First-principles data

ZnBe4S5 [No. 44], temperature: 900, bands: hse06, carriers: holes, doping: 19
functional: AMSET (r2SCAN's bands fitted to HSE06's, with spin-orbit coupling)
share of polar phonons in the pure crystal's scattering of holes at 900 K: 92 %
rate at which polar phonons scatter holes in the pure crystal at 900 K: 174.3 per ps
Seebeck coefficient with 10¹⁹ holes per cm³ at 900 K by AMSET: 424 μV/K